Computed values

r²SCAN+rVV10 predicts that RbLiPb2Te3 (rubidium lithium lead telluride) [P-6m2, #187] has a conventional cell volume (7 atoms) of 241.8 Å³.
SevenNet-0 (machine-learned potential) gives NiAs-type PtSb [P63/mmc, #194] a unit cell volume of 85.26 Å³ and a number of formula units Z of 2.
GGA-PBEsol predicts that BeNi [Pm-3m] has a cell volume V (Z = 1) of 17.24 Å³.
PET-OMAD-S (machine-learned potential) predicts that cubic dimagnesium germanide has a cell volume (Z = 4) of 257.1 Å³.
HISS predicts that beta-Ti3Au [Pm-3n] has a unit cell volume (Z = 2) of 129.8 Å³.
rVV10 gives LuFBr2 [Immm, #71] a unit cell volume (Z = 2) of 218.7 Å³.
SevenNet-l3i5 (machine-learned potential) predicts that ordered Cd0.25Mg0.75Te [R3m, #160] has a volume of the unit cell (hexagonal axes) of 841.8 Å³, a number of atoms in the cell of 24 and a volume per atom of 35.07 Å³.
GGA-PBEsol predicts that CdSn3Se4 (cadmium tin selenide) [R-3m, #166] has a cell volume (hexagonal axes) of 1218 Å³ and a number of formula units Z of 6.